DFT results

calcite-type vanadium borate (space group No. 167), start: r²SCAN by spin-polarised G₀W₀@r2SCAN (with r2SCAN+U's spin-orbit coupling added) → conduction band edge spin splitting (r2SCAN+G0W0 with SOC) 1.32 eV, energy of the lowest unoccupied d level above the conduction band minimum (G0W0 on r2SCAN, with SOC) 0.00 eV